Simulation summary

When CuCo5O8 in No. 166 is calculated with HSE06 hybrid DFT, the calculated band gap is 1.9 eV.
When Ba2MgAu6Al in No. 166 is calculated with r2SCAN meta-GGA, the field gradient Vzz (Ba) is -3.53 ×10²¹ V/m², the field gradient's asymmetry (Ba) is 0.00, the quadrupole coupling size (Ba) is 20.2 MHz, the highest NQR line (Ba) is 10.1 MHz, the field gradient Vzz (Mg) is -2.73 ×10²¹ V/m² and the field gradient's asymmetry (Mg) is 0.00.